With r2SCAN, we obtain for K3NiO2 in P41212 a quadrupole coupling size (O) of 2.56 MHz and a highest NQR line (O) of 0.759 MHz.
With r2SCAN+rVV10, we obtain for Ba2MnAlS5 in Cmc2_1 a quadrupole coupling size (Al) of 5.84 MHz and a highest NQR line (Al) of 1.75 MHz.
With r2SCAN, we obtain for Sc2InO in Cmcm a quadrupole coupling size (O) of 1.71 MHz and a highest NQR line (O) of 0.505 MHz.
Calculations on VCr2Pd9 in P4/mmm with r2SCAN yield a quadrupole coupling size (Cr) of 1.08 MHz and a highest NQR line (Cr) of 0.542 MHz.
With r2SCAN+rVV10, we obtain for C22H18Cl2N2Pd in P-1 a quadrupole coupling size (Cl) of 37.2 MHz and a highest NQR line (Cl) of 18.7 MHz.
Calculations on MgZr2Rh2 in P4/mbm with r2SCAN yield a quadrupole coupling size (Zr) of 21.1 MHz, a highest NQR line (Zr) of 5.75 MHz, a field gradient Vzz (Rh) of 5.35 ×10²¹ V/m² and a field gradient's asymmetry (Rh) of 0.55.
With r2SCAN, we obtain for Ca2Ni3Ge2 in C2/m a quadrupole coupling size (Ge) of 16.8 MHz and a highest NQR line (Ge) of 2.71 MHz.
With r2SCAN+rVV10, we obtain for SrAlBi in Pnma a quadrupole coupling size (Al) of 10.0 MHz, a highest NQR line (Al) of 2.66 MHz, a field gradient Vzz (Bi) of 55.6 ×10²¹ V/m², a field gradient's asymmetry (Bi) of 0.45, a quadrupole coupling size (Bi) of 567 MHz and a highest NQR line (Bi) of 92.9 MHz.